Q: What does r2SCAN+rVV10 give for Al (100) on a BaWO4 (001) substrate?
A: The d_min (film–substrate) is 1.99 Å and the interfacial dipole shift is 1.71 eV.

Q: What does PBEsol+D3 give for C20H12Br2N4O4 [Cc]?
A: The calculated minimum vertical band gap is 1.272 eV.

Q: What does DFT-r2SCAN give for HfTi2Sn [P4/mmm]?
A: The per-atom electron population of the occupied Sn(5p) states is 3.2 and the occupied Sn 5p band centre relative to E_F is -3.13 eV.

Task: estimate the DFT-r2SCAN result for YPd2Sn [Fm-3m].
Answer: phonon cutoff energy 23 meV

Task: estimate the r2SCAN+rVV10 result for Na2MgHfTe4 [P2/m].
Answer: E_hull 13 meV per atom, energy of cohesion 3.66 eV/atom, ρ_calc 5.56 g/cm3 and ΔH_f (incl. SOC) -1.056 eV/atom

Q: What does DFT-HSE06 give for Be5STe4 [R3m] (+2% biaxial strain in the (10-10) plane)?
A: The lowest q = 0 optical phonon frequency ν_opt (minus sign if imaginary) is 49.70 1/cm.

Task: estimate the DFT-HSE06 result for the Y2Si4CN6(010) surface [P21/c] (terminated by Si over 2 N, from the bulk band edges).
Answer: surface IP 4.66 eV

Q: What does r2SCAN+rVV10 with HSE06 band edges give for Pnma NiGe(011) on Pmc21 AlInN2(110) [wurtzite (10-10)] (remark: this method failed a lab check: a barrier's change between two metals on one substrate)?
A: The n-type Schottky barrier is 0.269 eV and the p-type Schottky barrier is 2.25 eV.

Task: estimate the PBEsol + spin-orbit coupling result for ZrTi3Sb2P2 [P3m1].
Answer: intrinsic resistivity at 300 K 36.0 μΩ-cm

Q: What does r2SCAN+rVV10 give for HgGeTe [Pnma]?
A: The magnetic moment is 0.00 μB/atom.

Task: estimate the DFT-r2SCAN result for monoclinic gadolinium aluminum borate [C2].
Answer: average Bader volume per Gd atom 14.1 Å3, average Bader volume per Al atom 3.2 Å3, average Bader volume per B atom 1.4 Å3 and average Bader volume per O atom 12.7 Å3

Q: What does DFT-r2SCAN give for Sc6GeP2Se3 [C2/m]?
A: The average interband ε₂ between 800 and 2500 nm is 4.6.

Task: estimate the DFT-HSE06 result for a Ga antisite on the As site in zinc-blende gallium arsenide (remark: shallow levels aren't counted).
Answer: q_max (most positive stable charge) 1 e and lowest stable q -2 e

Q: What does DFT-HSE06 give for K6OI4 [R-3c]?
A: The calculated direct gap E_g^dir is 3.13 eV and the calculated fundamental gap including spin–orbit effects is 3.12 eV.

Task: estimate the r2SCAN+rVV10 result for BaCu2SiSe3S [P1].
Answer: second-order elastic constant C44 11.1 GPa, second-order elastic constant C55 17.4 GPa, second-order elastic constant C66 22.5 GPa, second-order elastic constant C14 4.5 GPa, second-order elastic constant C15 -1.7 GPa and second-order elastic constant C16 0.9 GPa

Task: estimate the r2SCAN+rVV10 result for Rb4AuOBr [I4mm].
Answer: average Rb Bader charge 0.79 e, average Au Bader charge -0.82 e, average O Bader charge -1.49 e and average Br Bader charge -0.85 e

Q: What does HSE06 + spin-orbit coupling give for holes in In2SnS [I-42d]?
A: The S at carrier concentration 1e+18 cm⁻³ and T = 300 K is 547 μV/K, the S at carrier concentration 1e+19 cm⁻³ and T = 300 K is 373 μV/K, the S at carrier concentration 1e+20 cm⁻³ and T = 300 K is 188 μV/K and the S at carrier concentration 1e+21 cm⁻³ and T = 300 K is 73 μV/K.

Task: estimate the DFT-r2SCAN result for FeCo [P63/mmc].
Answer: maximum local magnetic moment 2.97 Bohr magnetons, J_s 2.34 T, absolute DOS spin polarization at E_F 36 % and ferromagnetic stabilization energy relative to the lowest competing magnetic order 177 meV per magnetic atom
When Fe0.5Co0.5 (B2, Pm-3m) is measured, the ordered moment is 3 μB (for Fe, ordered alloy, approximate value, polarised neutron diffraction). When FeCo (phase not stated) is measured, the saturation magnetisation is 2.4 T (Permendur, nominal 50% Co 50% Fe).

Q: What does DFT-PBEsol give for CaLaRu4Ge4 [P4/mmm]?
A: The a-axis length is 4.259 Å, the c-axis length is 9.961 Å, the ρ_calc is 8.032 g/cm3 and the nearest-neighbor distance averaged over all atoms is 2.593 Å.

Task: estimate the DFT-r2SCAN result for Mg2Zr [C2/m].
Answer: NN Zr–Zr separation 3.00 Å and NN Mg–Mg separation 3.01 Å

Q: What does DFT-r2SCAN give for GaTiSbO6 [P42nm] (at 600 K)?
A: The median mean free path of heat carriers is 20 nm, the median group speed of heat-conducting phonon modes is 4.0 km s⁻¹ and the median heat-carrier lifetime is 4.5 ps.

Task: estimate the DFT-r2SCAN result for Sc3Ni4As4 [Pm].
Answer: ħω_p 2.61 eV, √⟨v_F²⟩ 2.58 ×10⁵ m/s, product of resistivity and mean free path 19.7 ×10⁻¹⁶ Ω m², ω_p,min 1.98 eV, maximum plasma energy ħω_p 3.39 eV and ρλ along the most favorable axis 11.3 ×10⁻¹⁶ Ω m²

Task: estimate the DFT-r2SCAN result for PtCuAu3 [C2/c].
Answer: R at λ = 450 nm 52 %, R at λ = 550 nm 59 %, R at λ = 633 nm 62 % and R at λ = 650 nm 63 %

Q: What does DFT-HSE06 give for BaMn3(CO3)4 [R32]?
A: The largest magnitude of the magnetisation integrated over one Mn-centred atomic sphere is 4.25 Bohr magnetons.